Sn2MgCaO6 (space group R3); r2SCAN; unit cell volume (hexagonal axes): 367.2 Å³; number of formula units Z: 3
MoCa3O6 (space group R-3); PET-OMat-S (machine-learned potential); unit cell volume (hexagonal axes): 851.9 Å³; number of atoms in the cell: 60
GeSiCSn (space group R3m); PBE; unit cell volume (hexagonal axes): 228.3 Å³; number of formula units Z: 3
NiTa4 (space group I4/m); HSE06; volume of the conventional unit cell: 167.3 Å³; number of atoms in the cell: 10; volume per atom: 16.73 Å³
Nb2VTiS8 (space group P-3m1); r2SCAN+D3(BJ); unit-cell volume: 225.2 Å³; number of atoms in the cell: 12; volume per atom: 18.76 Å³
Sn2CdNa6 (space group C2/m); r2SCAN; unit cell volume (18 atoms): 519.7 Å³
Sn2Cu3NaO6 (space group C2/m); HSE06; unit cell volume: 318.2 Å³; number of atoms in the cell: 24; volume per atom: 13.26 Å³
Ba7SrGe4As8 (space group P1); PBEsol; unit-cell volume: 598.6 Å³; number of formula units Z: 1
Mn5Ir2PtN (space group P4/mmm); r2SCAN; conventional cell volume (Z = 1): 116.7 Å³; volume per atom: 12.97 Å³
Ti3HfC2S3 (space group R3m); r2SCAN; unit cell volume (hexagonal axes): 402.6 Å³; number of atoms in the cell: 27
PdAu3 (space group Pmmn); r2SCAN; unit cell volume (8 atoms): 135.2 Å³
rock-salt AgBr (space group Fm-3m); PBEsol; volume of the conventional unit cell: 182.6 Å³; number of formula units Z: 4